Simulation summary

crystal & space group & functional & result & expt. \\
\hline
monoclinic Tl₃CmS₃ & P2₁/m & r2SCAN+rVV10 & energy above hull 0.0 meV/atom; cohesive energy 4.03 eV/atom; density 7.77 g/cm³; net moment 0.00 μB per formula unit; formation energy with spin-orbit coupling -1.044 eV/atom & - \\
rhombohedral K₆Na₂MnW₆O₂₄·12H₂O & R3̄m & r2SCAN+U & energy above hull 0.0 meV/atom; density 3.77 g/cm³ & - \\
triclinic C₁₂H₁₄N₂O₅ & P1̄ & r2SCAN+rVV10 & energy above hull 256 meV/atom; cohesive energy 4.82 eV/atom; density 1.52 g/cm³ & - \\
AgAsF6 & R-3 & r²SCAN & energy above hull 0.0 meV/atom; cohesive energy 3.46 eV/atom; density 4.40 g/cm³ & - \\
HgCdGeSe4 & I-4 & r2SCAN+rVV10 & energy above hull 0.0 meV/atom; cohesive energy 2.84 eV/atom; density 6.31 g/cm³; formation energy with spin-orbit coupling -0.423 eV/atom & - \\
orthorhombic CsLaCl₄ & Pnma & r2SCAN+rVV10 & energy above hull 7 meV/atom; cohesive energy 4.42 eV/atom; density 3.95 g/cm³ & - \\
tetragonal K₂SeBr₂Cl₄ & I4/mmm & r2SCAN+rVV10 & energy above hull 7 meV/atom; cohesive energy 2.66 eV/atom; density 3.07 g/cm³ & - \\
EuCu3Fe4O12 & Im-3 & r2SCAN+U & energy above hull 7 meV/atom; density 6.25 g/cm³ & - \\
triclinic C₁₆H₁₉BrO₃S & P1̄ & r2SCAN+rVV10 & energy above hull 164 meV/atom; cohesive energy 4.72 eV/atom; density 1.68 g/cm³ & - \\
double perovskite Sr₂EuSbO₆ & - & r²SCAN & energy above hull 0.0 meV/atom; cohesive energy 5.27 eV/atom; density 6.27 g/cm³; formation energy with spin-orbit coupling -2.739 eV/atom & Sr2EuSbO6 (tetragonal): density 6.3 g/cm³ \\
triclinic SrZnCr(PO₄)₂ & P1̄ & r2SCAN+U & energy above hull 37 meV/atom; density 4.22 g/cm³ & - \\
orthorhombic PaON & Pnma & r²SCAN & energy above hull 0.0 meV/atom; cohesive energy 7.69 eV/atom; density 10.99 g/cm³; formation energy with spin-orbit coupling -3.044 eV/atom & - \\
monoclinic SrCdTi₂O₆ & C2/c & r²SCAN & energy above hull 89 meV/atom; cohesive energy 5.84 eV/atom; density 4.27 g/cm³ & - \\
trigonal Ra₃P₂S₈ & P3̄m1 & r2SCAN+rVV10 & energy above hull 0.0 meV/atom; cohesive energy 4.31 eV/atom; density 4.76 g/cm³; formation energy with spin-orbit coupling -1.478 eV/atom & - \\
monoclinic BaLaCuTe₃ & P2₁/m & r2SCAN+rVV10 & energy above hull 32 meV/atom; cohesive energy 4.51 eV/atom; density 5.76 g/cm³; formation energy with spin-orbit coupling -1.489 eV/atom & - \\
monoclinic CsTi₃O(PO₄)(P₂O₇)₂ & Cm & r²SCAN & energy above hull 0.0 meV/atom; cohesive energy 5.81 eV/atom; density 3.01 g/cm³ & - \\